Calculations on rhombohedral BiFrO8S2 (space group No. 148) with r²SCAN yield an electric field gradient Vzz at S of -2.86 ×10²¹ V/m², an EFG asymmetry (S) of 0.00, a S NQCC (absolute value) of 4.80 MHz and a highest S NQR frequency of 2.40 MHz.
Calculations on tetragonal Ge4HfZr4 (space group No. 92) with r²SCAN yield an electric field gradient Vzz at Hf of 6.09 ×10²¹ V/m², an EFG asymmetry (Hf) of 0.37, a Hf NQCC (absolute value) of 497 MHz and a highest Hf NQR frequency of 105 MHz.